{"compound": "Sc3CoIn3Sn2", "space_group": "P-62m", "method": "r²SCAN", "main component Vzz of the EFG tensor at Sc [×10²¹ V/m²]": -0.78, "electric field gradient asymmetry η at the scandium nucleus": 0.10, "Sc quadrupolar coupling constant CQ (absolute value) [MHz]": 4.15, "highest-frequency Sc NQR line [MHz]": 0.889, "main component Vzz of the EFG tensor at Co [×10²¹ V/m²]": 4.09, "electric field gradient asymmetry η at the cobalt nucleus": 0.00}
{"compound": "Ba12Ag6Al", "space_group": "Im-3", "method": "r²SCAN", "main component Vzz of the EFG tensor at Ba [×10²¹ V/m²]": -4.60, "electric field gradient asymmetry η at the barium nucleus": 0.87, "Ba quadrupolar coupling constant CQ (absolute value) [MHz]": 26.3, "highest-frequency Ba NQR line [MHz]": 14.7, "main component Vzz of the EFG tensor at Ag [×10²¹ V/m²]": 7.55, "electric field gradient asymmetry η at the silver nucleus": 0.29}
{"compound": "V3MoRu2", "space_group": "P4/mmm", "method": "r²SCAN", "main component Vzz of the EFG tensor at Mo [×10²¹ V/m²]": 6.58, "electric field gradient asymmetry η at the molybdenum nucleus": 0.00, "Mo quadrupolar coupling constant CQ (absolute value) [MHz]": 3.50, "highest-frequency Mo NQR line [MHz]": 1.05, "main component Vzz of the EFG tensor at Ru [×10²¹ V/m²]": -2.86, "electric field gradient asymmetry η at the ruthenium nucleus": 0.00}
{"compound": "LaSc2In2", "space_group": "P4/mbm", "method": "r²SCAN", "main component Vzz of the EFG tensor at La [×10²¹ V/m²]": 18.5, "electric field gradient asymmetry η at the lanthanum nucleus": 0.00, "La quadrupolar coupling constant CQ (absolute value) [MHz]": 91.9, "highest-frequency La NQR line [MHz]": 19.7, "main component Vzz of the EFG tensor at Sc [×10²¹ V/m²]": 0.47, "electric field gradient asymmetry η at the scandium nucleus": 0.81}
{"compound": "CaPdGa", "space_group": "Pnma", "method": "r²SCAN", "main component Vzz of the EFG tensor at Ca [×10²¹ V/m²]": 0.99, "electric field gradient asymmetry η at the calcium nucleus": 0.29, "Ca quadrupolar coupling constant CQ (absolute value) [MHz]": 0.974, "highest-frequency Ca NQR line [MHz]": 0.207, "main component Vzz of the EFG tensor at Pd [×10²¹ V/m²]": 6.17, "electric field gradient asymmetry η at the palladium nucleus": 0.03}
{"compound": "LiNpRh2", "space_group": "P4/mmm", "method": "r²SCAN", "main component Vzz of the EFG tensor at Li [×10²¹ V/m²]": -0.22, "electric field gradient asymmetry η at the lithium nucleus": 0.01, "Li quadrupolar coupling constant CQ (absolute value) [MHz]": 0.210, "highest-frequency Li NQR line [MHz]": 0.105, "main component Vzz of the EFG tensor at Rh [×10²¹ V/m²]": -12.5, "electric field gradient asymmetry η at the rhodium nucleus": 0.04}
{"compound": "Pt3CuAs8", "space_group": "R-3", "method": "r²SCAN", "main component Vzz of the EFG tensor at Cu [×10²¹ V/m²]": -1.12, "electric field gradient asymmetry η at the copper nucleus": 0.00, "Cu quadrupolar coupling constant CQ (absolute value) [MHz]": 5.94, "highest-frequency Cu NQR line [MHz]": 2.97}
{"compound": "Sr2CaNbO6", "space_group": "C2/m", "method": "r²SCAN", "main component Vzz of the EFG tensor at Sr [×10²¹ V/m²]": -4.56, "electric field gradient asymmetry η at the strontium nucleus": 0.48, "Sr quadrupolar coupling constant CQ (absolute value) [MHz]": 33.6, "highest-frequency Sr NQR line [MHz]": 5.50, "main component Vzz of the EFG tensor at Ca [×10²¹ V/m²]": -1.38, "electric field gradient asymmetry η at the calcium nucleus": 0.44}
{"compound": "ZnSc2S4", "space_group": "Fd-3m", "method": "r²SCAN", "main component Vzz of the EFG tensor at Zn [×10²¹ V/m²]": 0.00, "main component Vzz of the EFG tensor at Sc [×10²¹ V/m²]": 0.68, "electric field gradient asymmetry η at the scandium nucleus": 0.00, "Sc quadrupolar coupling constant CQ (absolute value) [MHz]": 3.62, "highest-frequency Sc NQR line [MHz]": 0.775, "main component Vzz of the EFG tensor at S [×10²¹ V/m²]": 5.50}
{"compound": "K2Sc2Bi2Se", "space_group": "I4/mmm", "method": "r²SCAN+rVV10", "main component Vzz of the EFG tensor at Se [×10²¹ V/m²]": -0.37, "electric field gradient asymmetry η at the selenium nucleus": 0.00}
{"compound": "Zr6NbAl5", "space_group": "P2/m", "method": "r²SCAN", "main component Vzz of the EFG tensor at Nb [×10²¹ V/m²]": 8.24, "electric field gradient asymmetry η at the niobium nucleus": 0.23, "Nb quadrupolar coupling constant CQ (absolute value) [MHz]": 63.7, "highest-frequency Nb NQR line [MHz]": 10.6}
{"compound": "La2RhAgIn", "space_group": "P2_1/m", "method": "r²SCAN", "main component Vzz of the EFG tensor at Rh [×10²¹ V/m²]": -18.5, "electric field gradient asymmetry η at the rhodium nucleus": 0.51, "main component Vzz of the EFG tensor at Ag [×10²¹ V/m²]": 8.60, "electric field gradient asymmetry η at the silver nucleus": 0.90, "main component Vzz of the EFG tensor at In [×10²¹ V/m²]": -13.9, "electric field gradient asymmetry η at the indium nucleus": 0.21}
{"compound": "YPtGa5", "space_group": "P4/mmm", "method": "r²SCAN", "main component Vzz of the EFG tensor at Y [×10²¹ V/m²]": -0.61, "electric field gradient asymmetry η at the yttrium nucleus": 0.00}
{"compound": "AlAsS3", "space_group": "C2/m", "method": "r²SCAN+rVV10", "main component Vzz of the EFG tensor at Al [×10²¹ V/m²]": 1.42, "electric field gradient asymmetry η at the aluminum nucleus": 0.04, "Al quadrupolar coupling constant CQ (absolute value) [MHz]": 5.03, "highest-frequency Al NQR line [MHz]": 1.51, "main component Vzz of the EFG tensor at As [×10²¹ V/m²]": -17.6, "electric field gradient asymmetry η at the arsenic nucleus": 0.13}
{"compound": "SrCaZnBi2", "space_group": "Cmc2_1", "method": "r²SCAN+rVV10", "main component Vzz of the EFG tensor at Sr [×10²¹ V/m²]": 2.53, "electric field gradient asymmetry η at the strontium nucleus": 0.35, "Sr quadrupolar coupling constant CQ (absolute value) [MHz]": 18.7, "highest-frequency Sr NQR line [MHz]": 3.08, "main component Vzz of the EFG tensor at Ca [×10²¹ V/m²]": 1.00, "electric field gradient asymmetry η at the calcium nucleus": 0.05}
{"compound": "Na2NbPN4", "space_group": "I-4", "method": "r²SCAN", "main component Vzz of the EFG tensor at Nb [×10²¹ V/m²]": -1.98, "electric field gradient asymmetry η at the niobium nucleus": 0.00, "Nb quadrupolar coupling constant CQ (absolute value) [MHz]": 15.3, "highest-frequency Nb NQR line [MHz]": 2.55, "main component Vzz of the EFG tensor at P [×10²¹ V/m²]": 0.086, "electric field gradient asymmetry η at the phosphorus nucleus": 0.00}
{"compound": "Ag3Zn3Al2", "space_group": "C2/m", "method": "r²SCAN", "main component Vzz of the EFG tensor at Al [×10²¹ V/m²]": 1.16, "electric field gradient asymmetry η at the aluminum nucleus": 0.75, "Al quadrupolar coupling constant CQ (absolute value) [MHz]": 4.10, "highest-frequency Al NQR line [MHz]": 1.13}
{"compound": "BaMgZn3", "space_group": "P4_2/mmc", "method": "r²SCAN", "main component Vzz of the EFG tensor at Ba [×10²¹ V/m²]": 2.91, "electric field gradient asymmetry η at the barium nucleus": 0.00, "Ba quadrupolar coupling constant CQ (absolute value) [MHz]": 16.6, "highest-frequency Ba NQR line [MHz]": 8.30, "main component Vzz of the EFG tensor at Mg [×10²¹ V/m²]": 1.76, "electric field gradient asymmetry η at the magnesium nucleus": 1}
{"compound": "Y2Au2Pb", "space_group": "P4_2/mnm", "method": "r²SCAN", "main component Vzz of the EFG tensor at Pb [×10²¹ V/m²]": 9.11, "electric field gradient asymmetry η at the lead nucleus": 0.00}
{"compound": "Ba2Pd(OH)6", "space_group": "P2_1/c", "method": "r²SCAN", "main component Vzz of the EFG tensor at Ba [×10²¹ V/m²]": -6.96, "electric field gradient asymmetry η at the barium nucleus": 0.43, "Ba quadrupolar coupling constant CQ (absolute value) [MHz]": 39.7, "highest-frequency Ba NQR line [MHz]": 20.5}
{"compound": "Ti2CAs", "space_group": "P63/mmc", "method": "r²SCAN", "main component Vzz of the EFG tensor at As [×10²¹ V/m²]": -11.4, "electric field gradient asymmetry η at the arsenic nucleus": 0.00, "As quadrupolar coupling constant CQ (absolute value) [MHz]": 85.9, "highest-frequency As NQR line [MHz]": 42.9}
{"compound": "Ra2ScWO6", "space_group": "R-3m", "method": "r²SCAN+U", "main component Vzz of the EFG tensor at W [×10²¹ V/m²]": -29.0, "electric field gradient asymmetry η at the tungsten nucleus": 0.00, "main component Vzz of the EFG tensor at O [×10²¹ V/m²]": 3.12, "electric field gradient asymmetry η at the oxygen nucleus": 0.69, "O quadrupolar coupling constant CQ (absolute value) [MHz]": 1.93, "highest-frequency O NQR line [MHz]": 0.538}
{"compound": "K3Nb2AsSe11", "space_group": "Cc", "method": "r²SCAN+rVV10", "main component Vzz of the EFG tensor at As [×10²¹ V/m²]": -16.9, "electric field gradient asymmetry η at the arsenic nucleus": 0.56, "As quadrupolar coupling constant CQ (absolute value) [MHz]": 127, "highest-frequency As NQR line [MHz]": 66.8}
{"compound": "AgZn2AlO4", "space_group": "I-42m", "method": "r²SCAN", "main component Vzz of the EFG tensor at Ag [×10²¹ V/m²]": 6.49, "electric field gradient asymmetry η at the silver nucleus": 0.00, "main component Vzz of the EFG tensor at Zn [×10²¹ V/m²]": 4.29, "electric field gradient asymmetry η at the zinc nucleus": 0.00, "Zn quadrupolar coupling constant CQ (absolute value) [MHz]": 12.6, "highest-frequency Zn NQR line [MHz]": 3.79}